Crystal; Symmetry; System; Method; Remark; Result
K4LaPu3O12; I4/mmm, tetragonal; -; r2SCAN; -; magnetic moment 0.25 μB per atom
InSc3O6; Cm; -; LDA; doubtful: it includes the strain energy of another functional's geometry; formation energy -3.34 eV per atom
Tl2YUS4; P2/m, monoclinic; -; r2SCAN+rVV10; -; "field gradient Vzz (Y) 1.82 ×10²¹ V/m²; field gradient's asymmetry (Y) 0.13"
Ni3N(0001) (P6322)/NbBO4(110) (I41/amd); -; -; r2SCAN+rVV10; this method failed a lab check: work of separation; work of separation 1.85 J/m²
Ti4Pd; I4/mmm, tetragonal; -; revTPSS; -; density of states within about 0.2 eV of the Fermi level 1.357 states/eV per atom
wurtzite-derived Mg2PN3; -; Sb atom occupying a Mg lattice site, 6.25% Sb substitution; r2SCAN+D3(BJ)-ATM; -; "net spin moment of the cell 1 μB; largest spin moment on one atom 0.173 μB"
CsCdBr3; P63/mmc, hexagonal; Cd-site vacancy, growth conditions giving the lowest defect formation energy; r2SCAN+rVV10 with HSE06 band edges; further charges may be stable; formation energy with Fermi level in mid gap 1.21 eV
Mg2CoAl3; P63/mmc, hexagonal; -; EAM (force field); without LO-TO splitting; highest zone-center phonon 373 cm⁻¹
Cu4SnGeS6; P1, triclinic; superlattice period 1 + 1; PET-OMat-S+D3(BJ) (machine-learned potential); -; elastic Debye temperature 301.6 K
InPaGe2O8; I-4m2, tetragonal; -; r2SCAN; -; "electrons per atom (filled shells, Pa 5f) 1.3; band centre from the valence band top (filled shells, Pa 5f) -1.86 eV; electrons per atom (filled shells, Ge 4s) 0.6; band centre from the valence band top (filled shells, Ge 4s) -6.70 eV; electrons per atom (filled shells, Ge 4p) 0.9; band centre from the valence band top (filled shells, Ge 4p) -3.59 eV"
Cu2InAl3; P-4m2, tetragonal; -; r2SCAN; -; "unscreened plasma energy of free electrons 7.79 eV; least unscreened plasma energy over polarisations 7.40 eV; lowest plasmon 14.36 eV; sunlight absorbed by an opaque piece 30 %; daylight through a 10 nm film 25 %; width of hyperbolic range 0.00 eV"
In3O3N; R-3m; -; r2SCAN; -; "electronic permittivity 5.25; ionic permittivity 7.39; refractive index 2.29; birefringence 0.055; reflectance below the gap 0.154; electronic polarisability 13.4 Å³ per formula unit"